[r²SCAN+rVV10] amorphous Zr36Hf34La30 oxide (remark: a learned potential made the glass): density = 6.941 g/cm³, Young's modulus = 116.280 GPa, mean coordination of the cations = 6.510, mean bond length = 2.246 Å, formation energy = -3.718 eV/atom